Formula; Symmetry; Theory; Remark; E_form [eV/atom]
Ca3CdO; Pm-3m, cubic; r2SCAN+rVV10; -; -1.43
TiCo3Al5; Imm2; OFR2; doubtful: it includes the strain energy of another functional's geometry; -0.27
BaHo2ZnO5; Pnma, orthorhombic; PBEsol; -; -3.00
BiCrGeO5; Pnnm; r2SCAN+U+rVV10; -; -1.81